First-principles data

r2SCAN gives Ca2MnIr3Si4 (P-4m2) a minimum Ir–Si interatomic distance of 2.40 angstrom, a minimum Mn–Si interatomic distance of 2.44 angstrom and a minimum Ca–Si interatomic distance of 3.10 angstrom. r²SCAN+rVV10 with HSE06 band edges predicts that cubic GaP(111)B deposited on rhombohedral Sb2Te3(0001), fit 2 has a valence band offset ΔEv (positive if lower in the substrate) of 0.258 eV and a conduction band offset ΔEc (positive if lower in the substrate) of 2.26 eV.